Simulation summary

## Zn₃Ga₂Sn (space group C2/m, #12)
r2SCAN meta-GGA results
E above hull: 105 meV atom⁻¹
cohesive energy (E_coh): 2.12 eV atom⁻¹
density of states at the Fermi level: 0.37 per eV per atom
unrenormalized Sommerfeld coefficient γ_0: 5.16 mJ/(mol K²)
density ρ: 6.80 g cm⁻³
formation energy per atom including spin-orbit coupling: 0.106 eV atom⁻¹

## Dy2Au2Sn (space group P42/mnm)
r2SCAN meta-GGA results
remark: 4f levels left out
E above hull: 40 meV atom⁻¹
density of states at the Fermi level: 0.33 per eV per atom
unrenormalized Sommerfeld coefficient γ_0: 3.95 mJ/(mol K²)
density ρ: 12.04 g cm⁻³
formation energy per atom including spin-orbit coupling: -0.945 eV atom⁻¹

## FeZn₈ (space group Immm, #71)
r2SCAN meta-GGA results
E above hull: 35 meV atom⁻¹
cohesive energy (E_coh): 1.80 eV atom⁻¹
density of states at the Fermi level: 0.31 per eV per atom
unrenormalized Sommerfeld coefficient γ_0: 6.48 mJ/(mol K²)
density ρ: 7.71 g cm⁻³

## Pa₃PuO₈ (space group Pm3̄m, #221)
r²SCAN+U results
E above hull: 0.0 meV atom⁻¹
density of states at the Fermi level: 0.38 per eV per atom
unrenormalized Sommerfeld coefficient γ_0: 10.8 mJ/(mol K²)
density ρ: 10.86 g cm⁻³
Fermi-level density of states g(E_F) in the presence of SOC: 0.59 per eV per atom

## Y₂ScPt₉ (space group P4/mmm, #123)
r2SCAN meta-GGA results
E above hull: 5 meV atom⁻¹
cohesive energy (E_coh): 6.35 eV atom⁻¹
density of states at the Fermi level: 0.74 per eV per atom
unrenormalized Sommerfeld coefficient γ_0: 21.0 mJ/(mol K²)
density ρ: 16.39 g cm⁻³
formation energy per atom including spin-orbit coupling: -1.031 eV atom⁻¹

## La₅Ge₂Bi₂ (space group Cmce, #64)
r²SCAN+rVV10 results
E above hull: 31 meV atom⁻¹
cohesive energy (E_coh): 4.88 eV atom⁻¹
density of states at the Fermi level: 0.73 per eV per atom
unrenormalized Sommerfeld coefficient γ_0: 15.39 mJ/(mol K²)
density ρ: 7.23 g cm⁻³
formation energy per atom including spin-orbit coupling: -1.060 eV atom⁻¹

## Sr₈Ag₂P (space group C2/m, #12)
r²SCAN+rVV10 results
E above hull: 90 meV atom⁻¹
cohesive energy (E_coh): 2.61 eV atom⁻¹
density of states at the Fermi level: 0.63 per eV per atom
unrenormalized Sommerfeld coefficient γ_0: 16.3 mJ/(mol K²)
density ρ: 3.21 g cm⁻³

## NiCu₂Zn₅ (space group I4/mmm, #139)
r2SCAN meta-GGA results
E above hull: 28 meV atom⁻¹
cohesive energy (E_coh): 2.61 eV atom⁻¹
density of states at the Fermi level: 0.30 per eV per atom
unrenormalized Sommerfeld coefficient γ_0: 5.68 mJ/(mol K²)
density ρ: 8.51 g cm⁻³

## Y2GeP (space group Cmcm)
r2SCAN meta-GGA results
E above hull: 8 meV atom⁻¹
cohesive energy (E_coh): 5.29 eV atom⁻¹
density of states at the Fermi level: 0.32 per eV per atom
unrenormalized Sommerfeld coefficient γ_0: 3.00 mJ/(mol K²)
density ρ: 5.08 g cm⁻³

## V₃Si (space group I4̄2m, #121)
r2SCAN meta-GGA results
E above hull: 115 meV atom⁻¹
cohesive energy (E_coh): 5.06 eV atom⁻¹
density of states at the Fermi level: 0.52 per eV per atom
unrenormalized Sommerfeld coefficient γ_0: 4.96 mJ/(mol K²)
density ρ: 5.69 g cm⁻³
lab value: V3Si (A15, Pm-3n): Sommerfeld coefficient = 55.6 mJ/(mol K²); V3Si (cubic, Pm-3n): density = 5.74 g/cm³ (theoretical density)

## SrPd₄In₂Al (space group R3̄m, #166)
r2SCAN meta-GGA results
E above hull: 79 meV atom⁻¹
cohesive energy (E_coh): 4.02 eV atom⁻¹
density of states at the Fermi level: 0.44 per eV per atom
unrenormalized Sommerfeld coefficient γ_0: 8.32 mJ/(mol K²)
density ρ: 8.05 g cm⁻³

## MgCoAs (space group Pnma, #62)
r2SCAN meta-GGA results
E above hull: 131 meV atom⁻¹
cohesive energy (E_coh): 3.46 eV atom⁻¹
density of states at the Fermi level: 0.46 per eV per atom
unrenormalized Sommerfeld coefficient γ_0: 3.21 mJ/(mol K²)
density ρ: 5.97 g cm⁻³